First-principles data

formula, space group, method, result
zirconium silicate (ZrSiO4), C2, MACE-MPA-0 (machine-learned potential), volume of the conventional unit cell (Z = 4) 575.5 Å³
Ta3Nb4Co6, R-3m, r2SCAN, cell volume (hexagonal axes) 558.5 Å³; number of formula units Z 3; volume per atom 14.32 Å³
Ga3PAsSb, P3m1, r2SCAN, conventional cell volume (6 atoms) 143.1 Å³
HfTaAu, P4/nmm, LAK, cell volume 118.1 Å³; number of formula units Z 2; volume per atom 19.68 Å³
Te2SO3, P2_1, r²SCAN+rVV10, volume of the unit cell (72 atoms) 1376 Å³; volume per atom 19.11 Å³
FeCo, R-3m, EAM (force field), cell volume V (hexagonal axes) 68.24 Å³; number of formula units Z 3
Sc8Sb4Te3, C2/m, r2SCAN, cell volume (30 atoms) 792.6 Å³; volume per atom 26.42 Å³
Sc2Pb3Ge, Pm, optPBE-vdW, volume of the unit cell (Z = 1) 149.0 Å³
NbMoS2Se2, P-6m2, rVV10, conventional cell volume 123.9 Å³; number of atoms in the cell 6
Ga3BAsSb2P, Pm, PBEsol, conventional cell volume (8 atoms) 175.1 Å³
ZrPd3, Pm-3m, PBEsol, unit cell volume 62.51 Å³; number of formula units Z 1
YAgSnS3, Pnma, r2SCAN, unit cell volume (Z = 4) 578.6 Å³